{"formula": "Ca2RhGe2", "sg": "No. 127", "xc": "r2SCAN", "cell volume V (10 atoms) [Å³]": 205.5}
{"formula": "FeNi6Pd", "sg": "No. 123", "xc": "r2SCAN", "conventional cell volume [Å³]": 90.16, "number of atoms in the cell": 8}
{"formula": "Sc4P3", "sg": "R-3m", "xc": "r2SCAN", "unit cell volume (hexagonal axes, Z = 3) [Å³]": 426.5}
{"formula": "Mg3Sc6Hf2Te16", "sg": "No. 164", "xc": "r2SCAN+rVV10", "cell volume (27 atoms) [Å³]": 792.2}